{"compound": "HgRb2F4", "space_group": "#139", "method": "r²SCAN", "most intense Raman peak [1/cm]": 335, "% of total integrated Raman intensity in the dominant peak": 89, "differential Raman cross section per unit volume of the strongest line [×10⁻⁹ per cm per sr]": 94, "sum of the scattering efficiencies of all Raman lines [×10⁻⁹ per cm per sr]": 110, "mean optical dielectric constant": 2.37}